Q: What does r2SCAN+rVV10 give for the rubidium thallium oxide RbTlO (C2/m)?
A: The density is 6.83 g/cm³ and the cohesive energy is 3.12 eV per atom.

Q: What does r²SCAN give for the lithium technetium oxide Li$_{2}$TcO$_{3}$ (C2/m)?
A: The density is 5.10 g/cm³, the energy relative to the most stable decomposition products is -78 meV/atom and the cohesive energy is 5.01 eV per atom.

Task: estimate the r2SCAN+rVV10 result for the holmium tin sulfide Ho$_{4}$Sn$_{3}$S$_{12}$ (R3c).
Answer: density 5.46 g/cm³ and energy relative to the most stable decomposition products 85 meV/atom

Q: What does r2SCAN+rVV10 give for TlCl (Pm-3m)?
A: The density is 7.29 g/cm³, the energy relative to the most stable decomposition products is -217 meV/atom and the cohesive energy is 3.05 eV per atom.
Experimentally, it has a density of 7 g/cm³ (cubic, 293 K) and a cohesive energy of 121.7 kcal/mol, or 2.639 eV per atom.

Q: What does r2SCAN+rVV10 give for VO(PO4) (P4/n)?
A: The density is 3.51 g/cm³, the energy relative to the most stable decomposition products is -89 meV/atom and the cohesive energy is 5.72 eV per atom.

Q: What does r2SCAN+rVV10 give for the cesium mercury manganese chloride CsHgMnCl$_{5}$ (Imma)?
A: The density is 4.24 g/cm³, the energy relative to the most stable decomposition products is 55 meV/atom and the cohesive energy is 2.97 eV per atom.

Q: What does r²SCAN give for Sr2Ca5N10 (C2/m)?
A: The density is 3.39 g/cm³, the energy relative to the most stable decomposition products is 53 meV/atom, the cohesive energy is 4.32 eV per atom and the DOS(E$_{F}$) is 0.30 per eV per atom.

Task: estimate the GGA-PBEsol result for zinc-blende aluminium antimonide (+3% uniaxial strain along [110]).
Answer: density 4.179 g/cm³, mean nearest-neighbor separation 2.667 angstrom, minimum first-shell distance around Al 2.667 angstrom, longest Al bond length in the first coordination shell 2.690 angstrom and mean transverse strain ε$_{trans}$ -0.796 %
Measurements on unstrained AlSb (zincblende, F-43m) find a density of 4.23 g/cm³.

Q: What does GGA-PBE give for TaPt intermetallic (P4/mmm)?
A: The density is 19.00 g/cm³, the energy relative to the most stable decomposition products is -23 meV/atom, the cohesive energy is 7.48 eV per atom and the DOS(E$_{F}$) is 0.57 per eV per atom.

Q: What does r2SCAN+rVV10 give for Mn$_{2}$CsAsTe (I4mm)?
A: The density is 5.16 g/cm³, the energy relative to the most stable decomposition products is -15 meV/atom and the cohesive energy is 3.45 eV per atom.

Q: What does r2SCAN+U give for Ra2MnSiO6 (P21)?
A: The density is 6.75 g/cm³ and the energy relative to the most stable decomposition products is 28 meV/atom.

Q: What does GGA-PBEsol give for BaAlO(BO3) (P3)?
A: The density is 4.10 g/cm³.

Q: What does r2SCAN+rVV10 give for the silver bismuth chloride AgBiCl$_{6}$ (R$\bar{3}$)?
A: The density is 4.28 g/cm³, the energy relative to the most stable decomposition products is 95 meV/atom and the cohesive energy is 2.45 eV per atom.

Task: estimate the r2SCAN+rVV10 result for the calcium yttrium thorium telluride Ca$_{4}$Y$_{2}$Th$_{2}$Te$_{11}$ (P$\bar{3}$m1).
Answer: density 5.47 g/cm³, energy relative to the most stable decomposition products 47 meV/atom and cohesive energy 4.71 eV per atom

Q: What does r2SCAN+rVV10 give for Li6Ba2Au (P-3m1)?
A: The density is 3.29 g/cm³, the cohesive energy is 2.15 eV per atom and the DOS(E$_{F}$) is 0.52 per eV per atom.

Q: What does r²SCAN give for Li3TiSbO6 (C2)?
A: The density is 4.21 g/cm³ and the cohesive energy is 5.00 eV per atom.